{"formula": "CaZn4", "sg": "I4/mmm", "case": "on the lattice of CaAl4", "xc": "HSE", "calculated bandgap energy [eV]": 0.00}